Computed values

Formula & Symmetry & System & Functional & Net magnetic moment [μB per atom] \\
\hline
(100) tetragonal YFe₂GeP surface & I4mm, no. 107 & slab thickness = 3.9 Å & SOGGA & 0.4 \\
LiMg4HgSi & P4/mmm & - & r²SCAN & 0.0 \\
monoclinic LiAg₃Mn₂O₆ & C2/m, no. 12 & - & r2SCAN+U & 0.0 \\
monoclinic MnInTeO₆ & Pc, no. 7 & - & r2SCAN+U & 0.0 \\
tetragonal Mn₂CoZn & P4mm, no. 99 & +1.5% equibiaxial strain in (100) & HSE06 & 2.6 \\
CrMn2B6 & Immm & - & r²SCAN & 0.0 \\
trigonal Ti₂CH₂ & P3̄m1, no. 164 & - & optB86b-vdW & 0.0 \\
trigonal Co₂AuCu₂In & P3m1, no. 156 & - & r²SCAN & 0.5 \\
monoclinic CrZr₂NbN₄ & C2/m, no. 12 & - & OFR2 & 0.3 \\
strontium carbide-II & - & - & r2SCAN+rVV10 & 0.0 \\
Rb3FeCl5 & I422 & - & r2SCAN+U+rVV10 & 0.0 \\
Zn2InPN4 & I-4 & - & HSE06 & 0.0 \\
cubic Sc₃BiN & Pm3̄m, no. 221 & - & PBEsol & 0.0 \\
cubic PoTe & Fm3̄m, no. 225 & - & r2SCAN+rVV10 & 0.0 \\
quadruple perovskite CaCu3Fe4O12 & Im-3 & - & r2SCAN+U & 0.0 \\
orthorhombic Ti₂Pt₃Al & Cmmm, no. 65 & - & r²SCAN & 0.3 \\
triclinic V₂SiSe₅ & P1̄, no. 2 & - & r2SCAN+rVV10 & 0.0 \\
(110) cubic MoMnFeGa surface & F4̄3m, no. 216 & slab thickness = 4.1 Å & PBEsol & 0.8 \\
tetragonal Sr₄LaAsSe₄ & P4₂/m, no. 84 & - & r2SCAN+rVV10 & 0.0 \\
BaAgAl2 & R-3m & - & r²SCAN & 0.2 \\
orthorhombic Sc₃Co₆P₅ & Pmmn, no. 59 & - & r²SCAN & 0.0 \\
(010) orthorhombic FeCoSi surface & Pnma, no. 62 & slab thickness = 3.7 Å & LDA & 1.1 \\
NaMn6(P3O10)(P2O7)2 & P21/m & - & r2SCAN+U & 0.0 \\
monoclinic ZrTiMn₁₁ & Cm, no. 8 & - & r²SCAN & 0.0 \\